Computed values

tetragonal O3SZn4 in I-42m; DFT-r2SCAN; magnetic moment per formula unit: 0.00 μB